1. Ba2Ti2Co2As4O in I4/mmm: DFT-PBE unit cell volume 441.2 Å³, number of formula units Z 2
2. TaN in P63mc: PET-OMAD-S (machine-learned potential) cell volume (Z = 2) 51.10 Å³, volume per atom 12.77 Å³
3. ZnAs2 (zinc diarsenide) in I41/amd: r²SCAN+rVV10 unit-cell volume (12 atoms) 269.3 Å³
4. Rb2GaTiBr6 in P21/c: r²SCAN+U+rVV10 cell volume V (Z = 2) 649.2 Å³
5. HfWO5 in Pmn21: DFT-PBE conventional cell volume 204.2 Å³, number of atoms in the cell 14
6. HfIn3N4 in Pm-3m: rVV10 volume of the unit cell 107.3 Å³, number of formula units Z 1
7. Ta3Cr in P4/mmm: MS1 unit cell volume 64.28 Å³, number of formula units Z 1
8. Y6InAgZn4 in I4/mmm: DFT-HSE06 conventional cell volume (24 atoms) 574.8 Å³
9. TmSiO in R-3m: DFT-r2SCAN conventional cell volume (hexagonal axes, Z = 6) 295.6 Å³, volume per atom 16.42 Å³
10. Ta5Nb3Mn4In4 in I4mm: DFT-PBEsol unit cell volume 530.9 Å³, number of formula units Z 2
11. SrMgO4 in C2: MACE-MPA-0 (machine-learned potential) unit cell volume (12 atoms) 152.3 Å³, volume per atom 12.69 Å³
12. Mg8InGa2 in P-1: DFT-r2SCAN volume of the conventional unit cell (11 atoms) 231.2 Å³
13. Al3SbAs2 in Imm2: r²SCAN+rVV10 volume of the unit cell (Z = 2) 296.8 Å³, volume per atom 24.73 Å³
14. BiInSe3 in Pnma: SevenNet-0 (machine-learned potential) cell volume V 596.8 Å³, number of formula units Z 4
15. ordered WTe1.5S0.5 in Cm: rVV10 cell volume 594.8 Å³, number of atoms in the cell 24
16. AuSb in Cmcm: DFT (LDA) cell volume 189.5 Å³, number of formula units Z 4